- Cd$_{2}$GeTe$_{4}$ (space group I-4), on the lattice of Hg2GeTe4: HSEsol lowest zone-centre optic mode frequency (negative when imaginary) 44.97 1/cm
- CuAlTe$_{2}$ (space group Pm), at 1 GPa: HSE06+D3 (remark: doubtful) lowest zone-centre optic mode frequency (negative when imaginary) 33.19 1/cm
- Heusler NbCo2Al (space group Fm-3m): PET-OMat-S (machine-learned potential) lowest zone-centre optic mode frequency (negative when imaginary) 205.1 1/cm
- SnO (space group Pmn2$_{1}$), +1.2% shear strain between [100] and [001]: r2SCAN+rVV10 lowest zone-centre optic mode frequency (negative when imaginary) 103.1 1/cm
- AlB2-type CrB2 (space group P6/mmm), +2.25% shear strain between [1-100] and [11-20]: DFT (PBEsol) lowest zone-centre optic mode frequency (negative when imaginary) 415.5 1/cm
- BaPt$_{3}$ (space group R-3m), -4.5% uniaxial strain along [11-20]: DFT (r2SCAN) lowest zone-centre optic mode frequency (negative when imaginary) 34.45 1/cm
- ZrPt$_{2}$S$_{6}$ (space group C2/m): rVV10 lowest zone-centre optic mode frequency (negative when imaginary) -50.39 1/cm
- HfRhNiCu (space group Pmmm), -0.8% biaxial strain in the (001) plane: hybrid DFT (HSE06) lowest zone-centre optic mode frequency (negative when imaginary) 123.2 1/cm
- GeSbTe$_{3}$ (space group P2$_{1}$/m): DFT-LDA lowest zone-centre optic mode frequency (negative when imaginary) 42.08 1/cm
- Y$_{4}$Al$_{2}$O (space group I4/mmm): MACE-MPA-0 (machine-learned potential) lowest zone-centre optic mode frequency (negative when imaginary) 78.39 1/cm
- RbKCd2As2 (space group P4mm): PET-OMAD-S (machine-learned potential) lowest zone-centre optic mode frequency (negative when imaginary) 65.60 1/cm, orientation-averaged phonon thermal conductivity at 300 K 1.531 W/(m·K), κ$_{L}$ (⊥ c, 300 K) 1.942 W/(m·K), c-axis κ$_{lat}$ at 300 K 0.708 W/(m·K), average κ$_{L}$ at 300 K (isotopically pure) 1.536 W/(m·K)
- ordered BaGa$_{0.5}$Al$_{0.5}$ (space group R3m): hybrid DFT (HSE06) lowest zone-centre optic mode frequency (negative when imaginary) 53.72 1/cm
- In$_{4}$Al$_{2}$AsSb$_{5}$ (space group P3m1), +2% biaxial strain in the (0001) plane, other dimensions held: PET-OMat-S (machine-learned potential) lowest zone-centre optic mode frequency (negative when imaginary) 24.11 1/cm
- Zr$_{4}$Cr (space group R-3m): DFT (r2SCAN) lowest zone-centre optic mode frequency (negative when imaginary) 102.0 1/cm
- ordered ZrIn$_{0.5}$Al$_{0.5}$ (space group P4/mmm): hybrid DFT (HSE06) lowest zone-centre optic mode frequency (negative when imaginary) 100.8 1/cm
- BiNbO4 (space group Cmc21), +2% biaxial strain in the (001) plane: DFT (PBEsol) lowest zone-centre optic mode frequency (negative when imaginary) -211.1 1/cm, ε$_{∞}$ (isotropic average) 6.650, direction-averaged n(0) 2.579
- BaGaAlTe$_{4}$ (space group P4/nbm): DFT (PBEsol) lowest zone-centre optic mode frequency (negative when imaginary) 27.57 1/cm
- FeB-type TiSi (space group Pnma), +1.12% shear strain between [100] and [010]: DFT (r2SCAN) lowest zone-centre optic mode frequency (negative when imaginary) 174.1 1/cm
- SrPbSSe (space group R3m): PET-OMAD-S (machine-learned potential) lowest zone-centre optic mode frequency (negative when imaginary) 56.07 1/cm, orientation-averaged phonon thermal conductivity at 300 K 1.380 W/(m·K), κ$_{L}$ (⊥ c, 300 K) 1.331 W/(m·K), c-axis κ$_{lat}$ at 300 K 1.477 W/(m·K), average κ$_{L}$ at 300 K (isotopically pure) 1.384 W/(m·K)
- Ta2Nb2CN (space group P3m1): DFT (r2SCAN) lowest zone-centre optic mode frequency (negative when imaginary) 73.13 1/cm
- Ti$_{5}$Ru (space group P4/mmm): PET-MAD-S 1.6 (machine-learned potential) lowest zone-centre optic mode frequency (negative when imaginary) 111.1 1/cm
- ordered CuAlSe0.5S0.5Te (space group C2, no. 5), +1.5% strain applied along the [010] axis: DFT (PBEsol) lowest zone-centre optic mode frequency (negative when imaginary) 56.23 1/cm
- chalcopyrite CuGaSe$_{2}$ (space group I-42d), +0.75% biaxial strain in the (110) plane: PET-OMat-S+D3(BJ) (machine-learned potential) lowest zone-centre optic mode frequency (negative when imaginary) 55.95 1/cm
- YRu2Ga2C (space group P4/mmm): SevenNet-0 (machine-learned potential) lowest zone-centre optic mode frequency (negative when imaginary) 80.02 1/cm